DFT results

When RuCo$_4$Rh$_3$ (space group Cm) is calculated with PBEsol, the average volume per atom is 12.0 Å^3/atom. We ran HSE06 on Pt$_3$Co(111) surface (space group Pm-3m) (film 8.8 angstroms in thickness) and found that its work function is 5.19 eV. We ran r²SCAN on RuMgAs(10-10) surface (space group P-62m) (film 5.8 angstroms in thickness) and found that its E$_{surf}$ is 1.51 J m-2. When ZrBi$_2$SrO$_6$ (space group R3) is calculated with r²SCAN (remark: elastically unstable), the C11 is 105 GPa, the C12 is 97.1 GPa, the C13 is 27.5 GPa, the C33 is 74.8 GPa, the C44 is 20.9 GPa and the C14 is 3.8 GPa. We ran PBEsol+DMFT at 600 K on NiHf(BO3)2 (space group R-3) (double counting: following, bands: pbesol, kelvin: 600) and found that its magnetic-ion share of the DMFT DOS at the gap edge where that share is smaller (0 if gapless or if a wide band sets the gap) is 6 %. We ran r2SCAN+D3(BJ) on Se at the S position (site 4 of 10) in NbZr$_2$Hf$_2$S$_{10}$ (space group P3m1) (1 in every 30 substituted) and found that its lattice parameter a is 3.601 Å, its c-axis length is 29.35 Å, its mean dopant–neighbour distance over the 3 closest atoms is 2.670 Å and its per-atom volume change ΔV/V$_0$ is 0.416 %. When Sb at the Te position in Zn$_2$Te$_3$O$_8$ (space group C2/c) (at (0.14, 0.2, 0.05), Wyckoff 8f) is calculated with r2SCAN with HSE06 band edges, the trap level E$_t$ − E$_v$ (+1/0) is 1.50 eV, the trap depth E$_c$ − E$_t$ (+1/0) is 3.26 eV, the trap level E$_t$ − E$_v$ (0/-1) is 1.58 eV and the trap depth E$_c$ − E$_t$ (0/-1) is 3.17 eV. When vanadium(III) oxyfluoride (space group Pnma) is calculated with r2SCAN+U, the electron density-of-states effective mass is 2.6 m0, the CB effective density of states at room temperature is 1e+20 per cm³, the energy separation to the next conduction band of the same spin is 0.44 eV, the separation between E$_c$↑ and E$_c$↓ is 1.29 eV, the hole mass is 5.1 m0 and the hole density-of-states effective mass is 5.2 m0. When ZnMg$_2$Si (space group Amm2) is calculated with r²SCAN, the mean Bader atomic volume of magnesium is 7.0 Å³, the mean Bader atomic volume of zinc is 27.9 Å³ and the mean Bader atomic volume of silicon is 32.9 Å³. When Ti$_4$PdS$_8$ (space group F-43m) is calculated with r²SCAN, the CIE 1976 lightness is 67, the a* is -7, the b* is 8 and the CIELAB chroma C* is 11. We ran r²SCAN on SrMg2CoH8 (space group P-3m1) and found that its strontium 4d density of states at the Fermi energy per eV per strontium atom is 0.32, its cobalt 3d density of states at the Fermi energy per eV per cobalt atom is 0.69 and its hydrogen 1s density of states at the Fermi energy per eV per hydrogen atom is 0.053. When NpMgTl$_2$Se$_4$ (space group P2/m) is calculated with r2SCAN+rVV10, the electron density-of-states effective mass is 6.8 m0, the CB effective density of states at room temperature is 4.5e+20 per cm³, the energy separation to the next conduction band of the same spin is 0.00 eV, the hole mass is 0.61 m0, the hole density-of-states effective mass is 0.97 m0 and the 300 K effective density of valence-band states N$_V$ is 2.4e+19 per cm³. We ran r2SCAN+rVV10 on K$_7$O$_2$I$_3$ (space group Cmmm) and found that its minimum potassium–oxygen bond distance d$_{min}$ is 2.52 Å and its minimum potassium–iodine bond distance d$_{min}$ is 3.60 Å. When Ru$_3$Mn$_2$Cr (space group C2/c) is calculated with r²SCAN, the computed band gap is 0.00 eV. We ran r²SCAN on Ag$_2$Ca$_3$ (space group P4/mbm) and found that its ratio of absorption cross-section to particle volume for a small sphere suspended in water at wavelengths of 400 to 700 nm is 53 μm²/μm³ and its ratio of absorption cross-section to particle volume for a small sphere suspended in water at wavelengths of 700 to 1350 nm is 4.2 μm²/μm³. When Rh2GeAs (space group Pmc21) is calculated with r²SCAN, the plasma frequency along the a axis is 4.7 eV, the ħω_p,b is 3.1 eV and the plasma frequency ω$_p$ along c is 2.7 eV. When indium monobismuthide (space group P4/nmm) (+2.25% shear, axes [100] and [001]) is calculated with HLE17, the average electron speed at the Fermi level is 6.477 10⁵ m/s. We ran r2SCAN + SOC on AlIrCoNb (space group F-43m) and found that its spin magnetisation is 0.40 T. We ran HSE06 on Rb3NaV2Br9 (space group C2/m) and found that its maximum absolute site-projected moment within V spheres is 2.49 Bohr magnetons. When Na5Tb4Si4O16F (space group I-4) is calculated with r²SCAN (remark: signs depend on the cell's orientation), the electronic EO coefficient r$_{63}$^el is 0.01 pm/V, the electronic EO coefficient r$_{41}$^el is 0.01 pm/V and the electronic EO coefficient r$_{51}$^el is 0.06 pm/V. When VScGe (space group I4/mmm) is calculated with r²SCAN, the K$_0$ is 97 GPa. When RbBaCuCl4 (space group P21/m) is calculated with r2SCAN+rVV10, the hole effective mass along the b axis is 1.9 m0 and the hole mass 4° off the bc-plane normal is 33 m0. When La4IrAsTe2 (space group P2/m) is calculated with r2SCAN+rVV10, the C55 is 42.8 GPa, the C15 is -17.9 GPa, the C25 is 13.7 GPa and the C35 is -4.5 GPa. When InBO$_3$(10-11) contacted by Fe(110) is calculated with r2SCAN+rVV10 with HSE06 band edges (remark: this method failed a lab check: a barrier's change between two metals on one substrate), the electron Schottky barrier is 1.17 eV and the hole Schottky barrier is 3.59 eV. When BeSiF$_6$ (space group R-3) is calculated with HSE06, the computed band gap is 11.11 eV. When RbLiCoBr4 (space group P21/m) is calculated with HSE06, the computed min. direct gap is 3.91 eV. When LiGeSbTe$_3$ (space group P3m1) is calculated with HSE06, the computed min. direct gap is 1.23 eV, the computed band gap in the presence of spin-orbit coupling is 0.68 eV, the ρ is 5.81 g/cc and the decomposition energy ΔE$_d$ (compound minus competing phases) is 40 meV/atom. We ran r2SCAN+rVV10 on GdRb$_2$Cl$_5$ (space group Pnma) and found that its average volume per atom is 28.4 Å^3/atom. When CrHfTiO6 (space group P42nm) is calculated with r2SCAN+U and HSE06 (remark: has imaginary modes), the electronic dielectric constant is 6.21, the refractive index n is 2.49, the linear birefringence is 0.017, the below-gap reflectance is 0.183, the electronic polarizability is 14.7 Å³ per formula unit and the highest polar LO phonon frequency is 819 cm⁻¹. We ran PBEsol on Pd$_3$Sc$_5$ (space group P6$_3$/mcm) and found that its net magnetic moment μ is 0.00 μB/atom. When Rh2Zn11 (space group I-43m) is calculated with r²SCAN, the ħω_ph at 50% of cumulative ρ(77 K) is 11 meV. We ran r2SCAN+rVV10 on Al$_2$Se$_2$S (space group C2/m) (temperature: 300 K) and found that its third- to second-order force ratio F$_3$/F$_2$ in percent at classical thermal displacements is 17, its percentage of the inverse lifetime of heat-carrying phonons due to four-phonon collisions is 7 and its percentage contribution of tunneling to thermal conductivity is 4.